Calculations on zinc-blende GaN (space group F-43m) with PET-MAD-S 1.6 (machine-learned potential) yield a unit-cell volume of 90.97 Å³ and a number of atoms in the cell of 8.
Calculations on Bi1 O3 Y1 (space group R-3) with r2SCAN+D4 yield a unit cell volume (hexagonal axes, 30 atoms) of 501.6 Å³ and a volume per atom of 16.72 Å³.
Calculations on SiO2 (space group P6222) with GGA-PBEsol yield a cell volume V (Z = 3) of 125.1 Å³.
With r²SCAN, we obtain for calcium metagermanate perovskite (space group Pnma) a cell volume (Z = 4) of 207.2 Å³.
With HSE, we obtain for Ag1 Na3 O6 Sn2 (space group C2/m) a unit cell volume (Z = 2) of 299.5 Å³.
Calculations on B₂O₃ (boric oxide) (space group C2) with r2SCAN+rVV10 yield a unit cell volume (Z = 12) of 815.4 Å³ and a volume per atom of 13.59 Å³.
With GGA-PBE, we obtain for Cl1 Cr1 Pb1 S2 (space group Pnma) a cell volume (20 atoms) of 444.6 Å³.
With r²SCAN, we obtain for Au1 Pt1 (space group P6₃/mmc) a cell volume V (Z = 2) of 65.36 Å³.
With GGA-PBEsol, we obtain for C1 Ge3 Mo2 Sn2 (space group Pmm2) a volume of the unit cell (Z = 1) of 160.2 Å³.
Calculations on O8 Os2 P1 Tl1 (space group P1) with r²SCAN yield a volume of the conventional unit cell of 488.9 Å³ and a number of atoms in the cell of 36.
Calculations on Co1 Ni1 W2 (space group I4/mmm) with SevenNet-l3i5 (machine-learned potential) yield a unit cell volume (8 atoms) of 105.8 Å³ and a volume per atom of 13.23 Å³.
With MACE-MPA-0 (machine-learned potential), we obtain for Au1 Ni2 Sn1 (space group Fm-3m) a volume of the unit cell (16 atoms) of 236.4 Å³ and a volume per atom of 14.78 Å³.
With GGA-PBEsol, we obtain for Cs1 F6 Mn1 Rb1 (space group F-43m) a unit-cell volume (Z = 4) of 656.4 Å³ and a volume per atom of 18.23 Å³.
With GGA-PBE, we obtain for Lu4 O4 Se4 Ti1 (space group C2/m) a unit-cell volume (26 atoms) of 469.6 Å³.
Calculations on C2 N3 Zr5 (space group R-3m) with MACE-MPA-0 (machine-learned potential) yield a unit cell volume (hexagonal axes) of 375.9 Å³ and a number of formula units Z of 3.
Calculations on Al2 Co1 (space group P-3m1) with EAM (force field) yield a cell volume of 39.96 Å³ and a number of formula units Z of 1.
With r²SCAN, we obtain for Ga1 Ni2 O4 (space group Fd-3m) a volume of the unit cell (Z = 8) of 549.4 Å³.
Calculations on Al1 Ga2 N3 (space group Cm) with MACE-MPA-0 (machine-learned potential) yield a cell volume of 272.7 Å³, a number of formula units Z of 4 and a volume per atom of 11.36 Å³.
Calculations on Ag1 Ba2 O4 Y1 (space group P4/mmm) with r²SCAN yield a conventional cell volume (8 atoms) of 161.4 Å³.
Calculations on PbCdSn2Te4 (space group I4/mmm) with GGA-PBEsol yield a cell volume V of 489.5 Å³ and a number of formula units Z of 2.
With MACE-MPA-0 (machine-learned potential), we obtain for Mo1 Si8 W3 (space group Cmmm) a unit cell volume (24 atoms) of 324.5 Å³ and a volume per atom of 13.52 Å³.
Calculations on GaB6 (space group C2/m) with r²SCAN yield a cell volume V (Z = 16) of 995.7 Å³.
With MACE-MPA-0 (machine-learned potential), we obtain for YAlO₃ (yttrium monoaluminate) (space group R-3) a volume of the conventional unit cell (hexagonal axes) of 346.6 Å³ and a number of atoms in the cell of 30.
With r²SCAN, we obtain for Li₂WO₄ (lithium tungsten oxide) (space group Pnma) a volume of the conventional unit cell of 331.2 Å³ and a number of formula units Z of 4.
With PET-OMat-S (machine-learned potential), we obtain for Ga1 In1 P1 Sb1 (space group P2₁/m) a cell volume V of 192.1 Å³ and a number of atoms in the cell of 8.
With PBE+U, we obtain for B5 Gd6 Ti2 (space group R-3m) a unit cell volume (hexagonal axes) of 856.0 Å³ and a number of atoms in the cell of 39.
With r2SCAN+U+rVV10, we obtain for Cl8 Fe2 Rb3 (space group Amm2) a volume of the unit cell (26 atoms) of 769.1 Å³.
With r²SCAN, we obtain for C4 Mo2 Nb1 Ta1 (space group Pmmm) a unit cell volume of 86.21 Å³ and a number of formula units Z of 1.
Calculations on Ge6 S3 Sn1 Te4 (space group Cm) with DFT-LDA yield a volume of the conventional unit cell (Z = 2) of 666.3 Å³ and a volume per atom of 23.80 Å³.
Calculations on PbO (lead monoxide) (space group P4/nmm) with r2SCAN+D4 yield a unit-cell volume of 81.28 Å³, a number of formula units Z of 2 and a volume per atom of 20.32 Å³.
Calculations on Cu2 Ga1 Se4 Y1 (space group I-42m) with r²SCAN yield a unit cell volume (Z = 2) of 384.4 Å³ and a volume per atom of 24.02 Å³.
With r²SCAN, we obtain for Sr3MgGe2O8 (space group P21/c) a unit-cell volume (Z = 2) of 430.6 Å³.